- Bi2SeTe2 (Cm, monoclinic): r2SCAN+D3(BJ) unit-cell volume (Z = 4) 653.3 Å³
- V6MnCo (Cmmm, orthorhombic): r2SCAN+rVV10 cell volume (48 atoms) 582.5 Å³, volume per atom 12.13 Å³
- V2Mn2Fe2GeSi4 (Ibam): r2SCAN unit-cell volume (Z = 4) 540.8 Å³
- TlTaO3 (Pm-3m, cubic): r2SCAN+rVV10 unit cell volume (Z = 1) 65.60 Å³, volume per atom 13.12 Å³
- Hg2AlCl4 (P-1, triclinic): r2SCAN+D4 unit cell volume 388.6 Å³, number of atoms in the cell 14
- Ge3Sn2Si3 (Cm, monoclinic): PBE unit-cell volume (16 atoms) 427.8 Å³
- Al5P3As2 (Imm2): HSE06 conventional cell volume 427.6 Å³, number of atoms in the cell 20
- Nd2Cd7 (P-3m1, trigonal): r2SCAN unit-cell volume (Z = 1) 214.6 Å³
- rock-salt SrO: PET-MAD-S 1.6+D3(BJ) (machine-learned potential) unit cell volume 136.1 Å³, number of atoms in the cell 8
- BeHgZn2S4 (R3m): PET-OMAD-S+D3(BJ) (machine-learned potential) cell volume (hexagonal axes) 448.0 Å³, number of atoms in the cell 24
- Sr4PN3 (Cm, monoclinic): PET-OMAD-S (machine-learned potential) cell volume V 380.9 Å³, number of formula units Z 2
- Tc3AlC (Pm-3m, cubic): r2SCAN unit cell volume (5 atoms) 66.10 Å³
- SrSnO3 (Imma, orthorhombic): r2SCAN cell volume V 266.7 Å³, number of atoms in the cell 20, volume per atom 13.34 Å³
- ReMnSi (Pnma, orthorhombic): r2SCAN unit cell volume (12 atoms) 165.6 Å³
- PtNiSi2 (Pmc21): PBE unit cell volume (8 atoms) 110.9 Å³, volume per atom 13.86 Å³
- HfTaSi3C5 (Cm, monoclinic): SevenNet-l3i5 (machine-learned potential) unit cell volume 243.6 Å³, number of formula units Z 2
- RbIn2GaI4 (P2/m, monoclinic): PET-OMat-S (machine-learned potential) conventional cell volume (8 atoms) 354.1 Å³, volume per atom 44.26 Å³
- K4Ra2SnAs4 (Cc, monoclinic): r2SCAN unit-cell volume (Z = 4) 1606 Å³, volume per atom 36.49 Å³
- Pt10GaPb (Pmmm, orthorhombic): r2SCAN+rVV10 volume of the unit cell 187.2 Å³, number of atoms in the cell 12
- SnGe4O(AsO4)6 (R-3, rhombohedral): r2SCAN+rVV10 cell volume (hexagonal axes, Z = 3) 1566 Å³
- InGeSiAs (Pmn21, orthorhombic): r2SCAN+rVV10 unit cell volume (Z = 2) 194.4 Å³, volume per atom 24.30 Å³
- Hf2InC MAX phase (P63/mmc): PBE volume of the unit cell 142.7 Å³, number of formula units Z 2
- (NH4)2Mo4O13 (P-1, triclinic): r2SCAN+rVV10 volume of the unit cell 578.3 Å³, number of atoms in the cell 54
- B19 WIr: PET-OMAD-S (machine-learned potential) unit cell volume (4 atoms) 58.88 Å³
- Eu2Ir9B6 (P6/mmm): r2SCAN conventional cell volume (17 atoms) 237.8 Å³
- ZnInGeAs3 (Cm, monoclinic): r2SCAN+D3(BJ)-ATM cell volume 290.0 Å³, number of formula units Z 2
- Ba3V2O7 (P21/c): r2SCAN conventional cell volume 908.2 Å³, number of atoms in the cell 48
- ZrV2N3 (R32, rhombohedral): r2SCAN+D3(BJ)-ATM unit-cell volume (hexagonal axes) 345.7 Å³, number of atoms in the cell 36
- Zn(NH3)CN2 (P212121, orthorhombic): r2SCAN+rVV10 unit-cell volume 331.8 Å³, number of atoms in the cell 32
- α-GeSe (Pnma): rVV10 unit cell volume 199.6 Å³, number of atoms in the cell 8
- Si2Te (Cmcm, orthorhombic): r2SCAN cell volume V (Z = 4) 320.6 Å³
- MnCo2Ge (Fm-3m, cubic): PBEsol unit-cell volume (16 atoms) 182.1 Å³, volume per atom 11.38 Å³